Computed values

| formula | space group | theory | remark | result |
|---|---|---|---|---|
| BeO (beryllium oxide) | P6_222 | DFT (r2SCAN) | - | net moment per formula unit 0.00 μB |
| Tl2VO3 | Pnma | PBE+U | - | magnetic moment per formula unit 1.00 μB |
| GdAu2Si2 | P4/nmm | hybrid DFT (HSE06) | another spin order may be lower | total spin moment per formula unit 7.09 μB |
| Mg3ZnO4 | Cmmm | hybrid DFT (HSE06) | - | magnetic moment 0.00 μB/formula unit |
| SrCaRu2O6 | Imm2 | vdW-DF-C09 | another spin order may be lower | total magnetic moment 3.49 μB per formula unit |
| ZrHg2GeTe | P4/nmm | DFT (r2SCAN) | - | total spin moment 0.00 μB/formula unit |
| KPbPuCl6 | P4_2nm | r2SCAN+rVV10 | - | total magnetic moment 5.00 μB per formula unit |
| wolframite-type iron vanadate | P2/c | DFT (r2SCAN) | - | total magnetic moment 0.00 μB/formula unit |
| YCo2In | Pmma | EV93 | other calculations of this phase find no net moment | total spin moment 2.82 μB per formula unit |
| Na2Li4MnCl8 | I4/mmm | RPBE | another spin order may be lower | total magnetic moment per formula unit 5.00 μB |
| Ti2NbVO8 | Pmmm | DFT (PBE) | another spin order may be lower | total magnetic moment 1.63 μB per formula unit |
| NaC4 | R-3m | r2SCAN+rVV10 | - | magnetic moment 0.00 μB per formula unit |
| AgTe2I | P2_1/c | r2SCAN+D3 | - | total spin moment 0.00 μB/formula unit |
| cubic zirconium tungstate | P2_13 | hybrid DFT (HSE06) | - | net magnetisation per formula unit 0.00 Bohr magnetons |
| FeSbF6 | R-3 | r2SCAN+U | - | magnetic moment per formula unit 0.00 μB |
| Li2IrTeSe5 | P2_1/m | r2SCAN+rVV10 | - | total spin moment 0.00 μB per formula unit |